Computed values

Sc4IrAu2Zn (R-3m)
functional: r2SCAN meta-GGA
volume of the unit cell (hexagonal axes): 444.2 Å³
number of atoms in the cell: 24